| Crystal | Space group | System | Method | Remark | Result |
|---|---|---|---|---|---|
| Fr2EuF4 | I4/mmm | - | r2SCAN+U | - | average spin moment per Eu atom including induced moments 6.98 μ_B |
| BaNbVO6 | P3 | - | r2SCAN | - | Vzz at the Ba nucleus -7.25 ×10²¹ V/m²; EFG asymmetry parameter η at the Ba site 0.00; absolute value of the nuclear quadrupole coupling constant of barium 41.4 MHz; highest NQR transition frequency for Ba 20.7 MHz; Vzz at the Nb nucleus 5.59 ×10²¹ V/m²; EFG asymmetry parameter η at the Nb site 0.00 |
| YSb3 | Pmm2 | - | r2SCAN+rVV10 | - | average Bader volume of Y 17.2 Å³; average Bader volume of Sb 34.4 Å³ |
| Ti2NiAu | P4mm | - | LDA | - | heat of formation -0.4 eV atom⁻¹ |
| glassy Fe-B-P (12 at.% B and 5 at.% P, balance Fe) | - | - | r2SCAN | a learned potential made the glass | density ρ 7.301 g/cm^3; mean coordination 12.18; mean nearest-neighbour bond distance 2.509 Å; ΔEf 0.023 eV atom⁻¹ |
| NaNpVCl6 | P-31c | - | r2SCAN+U | - | occupied Cl 3p band centre relative to the VBM -3.46 eV |
| Sm3NiAlS7 | P63 | - | r2SCAN shifted to the HSE06 gap | - | n∞ 2.46; optical dielectric constant 6.03; index of refraction at 589 nm 2.58; birefringence Δn at long wavelengths 0.024; birefringence Δn at 589 nm 0.049; νd 14 |
| Zr3N2 | Immm | - | PET-OMAD-S (machine-learned potential) | - | B0 179 GPa |
| CaGe4O9 | C2 | - | r2SCAN | - | optical dielectric constant 3.27; ε0 − ε∞ 8.37; optical index n 1.81; linear birefringence 0.030; reflectance R (hν < Eg) 0.083; αel 17.5 Å³ per formula unit |
| Ni(111) on MgTiO3(0001) | - | - | r2SCAN+rVV10 | - | interfacial distance 2.20 Å |
| fcc ErH3 | - | - | r2SCAN | - | average partial charge on erbium by Bader partitioning 1.87 e; average partial charge on hydrogen by Bader partitioning -0.62 e |
| IrCoSi4 | R-3m | - | SCAN | doubtful: it includes the strain energy of another functional's geometry | heat of formation -0.5 eV atom⁻¹ |
| MnRu3Ga2 | Cmmm | - | r2SCAN | - | net magnetic moment μ 0.4 Bohr magnetons per atom |
| AgSbSe | P21/c | - | r2SCAN+rVV10 | - | density ρ 6.88 g/cm^3; energy above the convex hull of competing phases 72 meV atom⁻¹; energy of cohesion 2.98 eV atom⁻¹; total DOS at the Fermi energy 0.03 per eV per atom |
| MoSTe | P63/mmc | random alloy | r2SCAN+rVV10 | - | heat of formation -0.6 eV atom⁻¹ |
| ordered Cs0.5K0.5ClF | I4mm | - | HSE06 | - | calculated band gap 4.5 eV |